Task: estimate the DFT-r2SCAN result for the c-BN(001)/Ti₃Cu₄ interface.
Answer: γ_int 2.53 J/m2

Q: What does DFT-r2SCAN give for LaCo₆As₄ [No. 187]?
A: The largest spin magnetic moment in an atom-centered sphere is 1.39 μB.